DFT results

| Crystal | Symmetry | Theory | Result |
|---|---|---|---|
| Al₃BiAsSb | P3m1, trigonal | DFT-PBEsol | unit cell volume 167.2 Å³; number of formula units Z 1 |
| Hf₂IrPtCu₂Al₂ | Pmmm, orthorhombic | DFT-r2SCAN | unit cell volume 123.9 Å³; number of formula units Z 1 |
| CeSnO4 | P4/mmm | optPBE-vdW | unit cell volume 76.42 Å³; number of atoms in the cell 6 |
| Ca₃Co₂Al₄Si₇ | P3̄m1, trigonal | DFT-r2SCAN | unit cell volume (16 atoms) 294.6 Å³; volume per atom 18.41 Å³ |
| Cs₂MnAlS₄ | Fddd, orthorhombic | r2SCAN+rVV10 | unit cell volume (Z = 8) 1905 Å³ |
| HfSnSe₂Te₂ | Pm, monoclinic | BEEF-vdW | unit cell volume (Z = 1) 196.0 Å³ |
| MgIn2GeN4 | Pm | DFT-r2SCAN | unit cell volume 110.3 Å³; number of formula units Z 1 |
| body-centered cubic Li | - | r2SCAN+D4 | unit cell volume 41.88 Å³; number of atoms in the cell 2 |
| CdTiTeO₆ | P3̄1c, trigonal | DFT-PBEsol | unit cell volume (Z = 2) 221.9 Å³ |
| CsAuO | I4/mmm | DFT-r2SCAN | unit cell volume 648.2 Å³; number of atoms in the cell 24; volume per atom 27.01 Å³ |
| Bi4GeSe7 | P-3m1 | r2SCAN+D4 | unit cell volume 338.6 Å³; number of atoms in the cell 12; volume per atom 28.22 Å³ |
| SnSi₃O₈ | C2, monoclinic | PBE+D3 | unit cell volume 354.3 Å³; number of atoms in the cell 24 |
| SrLa₇ | Immm, orthorhombic | DFT-PBEsol | unit cell volume 578.0 Å³; number of formula units Z 2 |
| Y₂MgSe₄ | I4̄2d, tetragonal | DFT-r2SCAN | unit cell volume 772.5 Å³; number of atoms in the cell 28 |
| Ba₂Ag₂Te₃ | C2/m, monoclinic | DFT-r2SCAN | unit cell volume 948.4 Å³; number of formula units Z 4 |
| Cu₂GaBS₄ | I4̄, tetragonal | PET-OMAD-S (machine-learned potential) | unit cell volume (16 atoms) 255.0 Å³; volume per atom 15.93 Å³ |
| V₆CoRh | Pm3̄, cubic | DFT-HSE06 | unit cell volume (Z = 1) 101.0 Å³; volume per atom 12.63 Å³ |
| Na₈AgAuBr₆ | Immm, orthorhombic | PET-OMAD-S (machine-learned potential) | unit cell volume (32 atoms) 848.8 Å³ |
| CaLaNi₁₇ | R3m, rhombohedral | DFT-r2SCAN | unit cell volume (hexagonal axes) 715.9 Å³; number of formula units Z 3 |
| Tl₃SrBiTe₄ | Cm, monoclinic | r2SCAN+rVV10 | unit cell volume (Z = 2) 672.3 Å³; volume per atom 37.35 Å³ |
| Cd₄ZnS₃Se₂ | R3m, rhombohedral | PET-OMAD-S (machine-learned potential) | unit cell volume (hexagonal axes) 747.1 Å³; number of formula units Z 3 |
| SrCaZr₂O₆ | P2₁/m, monoclinic | DFT-r2SCAN | unit cell volume 268.4 Å³; number of formula units Z 2 |
| Ba4Si3O10 | I4/mmm | DFT-r2SCAN | unit cell volume (34 atoms) 412.8 Å³ |
| delta′-Ti₂N | - | MACE-MPA-0 (machine-learned potential) | unit cell volume (12 atoms) 154.4 Å³ |
| ZnGa2HfN4 | Pmn21 | DFT-r2SCAN | unit cell volume 197.9 Å³; number of atoms in the cell 16; volume per atom 12.37 Å³ |
| Ti₂CN | R3̄m, rhombohedral | DFT-r2SCAN | unit cell volume (hexagonal axes, 12 atoms) 118.1 Å³ |
| Li₂Hf(CN₂)₃ | R3̄c, rhombohedral | r2SCANh | unit cell volume (hexagonal axes, 72 atoms) 821.5 Å³ |
| Ti₂C | Fd3̄m, cubic | optB88-vdW | unit cell volume 638.9 Å³; number of formula units Z 16 |
| KAgSe | P4/nmm, tetragonal | r2SCAN+rVV10 | unit cell volume 152.3 Å³; number of atoms in the cell 6 |
| Y₂ZnHg | Fm3̄m, cubic | DFT-PBEsol | unit cell volume 374.4 Å³; number of formula units Z 4 |
| BaPbZr2O6 | P4/mmm | WC | unit cell volume 144.8 Å³; number of formula units Z 1; volume per atom 14.48 Å³ |
| NiSiN₂ | P3m1, trigonal | MACE-MPA-0 (machine-learned potential) | unit cell volume 40.14 Å³; number of formula units Z 1 |